DFT results

r²SCAN run on ScCu2 (Imma) finished: conventional cell volume = 183.6 Å³, number of atoms in the cell = 12
BLYP run on LaCuOS (P4/nmm) finished: conventional cell volume = 145.8 Å³, number of atoms in the cell = 8, volume per atom = 18.22 Å³
r²SCAN run on MoMgTeO6 (P2_12_12) finished: conventional cell volume (Z = 2) = 238.0 Å³, volume per atom = 13.22 Å³
r²SCAN run on ZnPt3O7 (R-3) finished: conventional cell volume (hexagonal axes, Z = 6) = 791.3 Å³, volume per atom = 11.99 Å³
PET-MAD-S 1.6+D3(BJ) (machine-learned potential) run on Hg2CdTe3 (Cmc2_1) finished: conventional cell volume = 834.7 Å³, number of formula units Z = 4
BEEF-vdW run on NiLa2As (Pnma) finished: conventional cell volume = 403.1 Å³, number of atoms in the cell = 16
r²SCAN run on MnW4V5 (P4/mmm) finished: conventional cell volume (10 atoms) = 142.3 Å³
r2SCAN+rVV10 run on TbS2 (P4/nmm) finished: conventional cell volume (Z = 2) = 117.9 Å³, volume per atom = 19.65 Å³